| crystal | space group | method | result |
|---|---|---|---|
| Hf-Sn compound HfSn2 | Cmcm | HSEsol+SOC | volume of the conventional unit cell (12 atoms) 263.4 Å³ |
| In3GaPAs3 | Pmm2 | LAK | volume of the conventional unit cell 220.5 Å³; number of formula units Z 1; volume per atom 27.56 Å³ |
| face-centered cubic Pd | - | r2SCAN meta-GGA | unit-cell volume (4 atoms) 59.86 Å³ |
| Sc3Ga2N5 (scandium gallium nitride) | R-3m | r2SCAN meta-GGA | unit cell volume (hexagonal axes) 317.0 Å³; number of formula units Z 3; volume per atom 10.57 Å³ |